DFT results

LiAgAl [P3m1, trigonal] by r2SCAN meta-GGA -> average net Bader charge per Li atom 0.85 e, average net Bader charge per Ag atom -1.60 e, average net Bader charge per Al atom 0.75 e
AlSO₂Cl₃ [P1̄, triclinic] by r2SCAN+rVV10 -> ΔE(VB1–VB2) 0.01 eV